According to DFT (LDA), SnZn3Se3Te (No. 156) (remark: doubtful: the gap is so narrow that the bands may be inverted) has a hole conductivity effective mass (directional harmonic mean) of 0.192 m₀.
According to r²SCAN+rVV10, CsK5I6 (No. 12) has an E_hull of 16 meV/atom, an atomisation energy per atom of 2.87 eV/atom, a volumetric mass density of 3.33 g cm⁻³ and a ΔE_f with SOC of -1.682 eV/atom.
According to DFT-PBEsol, CuGeF6 (No. 143) has a total magnetic moment per atom of 0.12 μB/atom.
According to DFT (r2SCAN), ZrTa3Ga2 (No. 42) has a unit-cell parameter a of 5.167 Å, a unit-cell edge length b of 9.077 Å, a lattice parameter c of 8.959 Å, a volumetric mass density of 12.23 g cm⁻³ and a mean nearest-neighbour distance of 2.680 Å.
At the r²SCAN+U level, MnV3O9 (No. 15) shows a density of states effective mass for electrons of 10 m₀, a conduction band effective density of states N_c at room temperature of 8.1e+20 per cm³, a spacing of the two lowest conduction bands in the spin channel of the CBM of 0.00 eV, a m_h of 3.4 m₀, a valence-band density-of-states effective mass of 4.4 m₀ and an effective density of states in the valence band at room temperature of 2.3e+20 per cm³.
According to r²SCAN with HSE06 band edges, substitutional thulium on the magnesium site in antiperovskite Mg3BiN (under the most favorable growth conditions for the defect) has a formation energy (E_F = E_g/2) of 0.37 eV.
At the r²SCAN+rVV10 level, the ZrS2(0001) [P-3m1]/Ca4Bi2O(001) [I4/mmm] interface shows an ideal work of separation (W_sep) of 0.581 J m⁻², a minimum distance across the interface d_min of 2.90 Å and an interfacial dipole shift of 1.15 eV.
According to r²SCAN shifted to the HSE06 gap, SnSi7N10 (No. 7) has a static refractive index n(0) of 2.07, a clamped-ion dielectric permittivity ε(∞) of 4.28, a 589 nm refractive index of 2.12, a long-wavelength birefringence of 0.054, a birefringence (λ = 589 nm) of 0.064 and an Abbe's number of 28.
According to r²SCAN+rVV10, NpOBr (No. 166) has an energy separation to the next valence band of the same spin of 0.01 eV.
At the DFT (r2SCAN) level, a neutral missing phosphorus atom in SrBi6O4(PO4)4 (No. 2) (Wyckoff position 2i (0.35, 0.4, 0.26), P-rich limit) shows a formation energy E_f of 11.96 eV.
At the r²SCAN+rVV10 with HSE06 band edges level, substitutional tin on the bismuth site in stibnite-type BiSbSe3 (remark: further charges may be stable) shows a transition level (+/-) above E_v of 0.49 eV and a transition level (+/-) below E_c of 0.85 eV.
At the r²SCAN+rVV10 level, Ag6TeS2 (No. 12) shows an Ag 4d PDOS at E_F (states/eV/Ag atom) of 0.004, a Te 5s PDOS at E_F (states/eV/Te atom) of 0.003, a Te 5p PDOS at E_F (states/eV/Te atom) of 0.050 and a S 3p PDOS at E_F (states/eV/S atom) of 0.013.
According to r²SCAN+rVV10, K5Na3Cl8 (No. 166) has an effective mass of electrons of 0.44 m₀.
According to DFT (r2SCAN), Y6MoO12 (No. 148) has an average self-force constant of Y of 239 N/m, an average self-force constant of Mo of 474 N/m and an average self-force constant of O of 184 N/m.
According to hybrid DFT (HSE06), Mn2Sn3O8 (31-1) (No. 12) (outermost layer O, subsurface SnO2, from the bulk band edges) has a surface electron affinity (EA) of 4.42 eV.
At the r²SCAN+rVV10 level, In4As3S (114) (No. 121) shows a specific surface energy of 0.48 J m⁻².
According to r²SCAN+rVV10, KDyMgCl6 (No. 163) has an electron eff. mass (ab plane) of 2.0 m₀ and a m_e* along c of 15 m₀.
At the DFT (LDA) level, sodium metaborate (NaBO2) (No. 36) (+3% [010] uniaxial strain) (remark: doubtful: it relaxed to a cell whose proportions differ from the given one's by over 8%) shows an E(ε) − E(0) of 2.580 meV/atom and a uniaxial normal stress (compression negative) of 2.701 GPa.
According to hybrid DFT (HSE06), Sr3Ga2O6 (No. 64) has a calculated smallest valence-to-conduction band separation at the same k-point of 3.23 eV.
At the DFT (LDA) level, KAlTe2 (No. 122) shows a cell volume per atom of 33.1 Å³/atom.
At the hybrid DFT (HSE06) level, Rb2NpSbTe4 (No. 10) shows a calculated band gap of 1.63 eV.
At the DFT (r2SCAN) level, Ag2AlGaS4 (No. 82) shows a calculated band gap of 2.03 eV.
According to DFT (r2SCAN), CaCuTeF (No. 129) ((001)-plane biaxial strain: +0.75%) has an E(ε) − E(0) of 0.649 meV/atom and a ⟨σ_∥⟩ (tension positive) of 0.725 GPa.
According to r²SCAN+U, SrCoAs2O7 (No. 14) (temp. 600 K) has a phonon frequency below which 50% of the heat is carried for a grain size of 100 nm of 52 1/cm and a phonon frequency below which 90% of the heat is carried for a grain size of 100 nm of 158 1/cm.
At the hybrid DFT (HSE06) level, MnScGaS4 (No. 62) shows a calculated smallest valence-to-conduction band separation at the same k-point of 2.54 eV.
According to r²SCAN+rVV10 with HSE06 band edges, AgIn3P2Te2 (P-4m2) has a p-type doping limit above the VBM of 0.01 eV and a depth of the n-type pinning level below E_C of 0.14 eV.
At the DFT (r2SCAN) level, Mg3Zn4Ga4 (No. 71) shows a product of resistivity and electron mean free path along the least favourable axis of 26.6 ×10⁻¹⁶ Ω m².
According to DFT (r2SCAN), Zr2PdPtAl2 (No. 187) has a wavelength of the dip in reflectivity of 530 nm and a reflectivity at the dip of 49 %.
At the r²SCAN+U level, NiTeO4 (11-1) (No. 14) shows a specific surface energy of 1.07 J m⁻².
According to hybrid DFT (HSE06), a magnesium self-interstitial in MgBeSe2 (No. 122) (remark: further charges may be stable) has a double donor level (2+/+) above E_v of 2.98 eV and a double donor level (2+/+) below E_c of 0.67 eV.
At the DFT (r2SCAN) level, Hf3FeZn2 (No. 65) shows a Hf 5d PDOS at E_F (states/eV/Hf atom) of 0.74, a Fe 3d PDOS at E_F (states/eV/Fe atom) of 0.41 and a Zn 3d PDOS at E_F (states/eV/Zn atom) of 0.017.
At the DFT (r2SCAN) level, BaMg2(AsO4)2 (No. 148) (temp. 300 K) shows a median heat-carrier speed in the most thermally conductive direction of 2.1 km s⁻¹ and a median lifetime of heat-carrying phonons along the direction of highest thermal conductivity of 3.3 ps.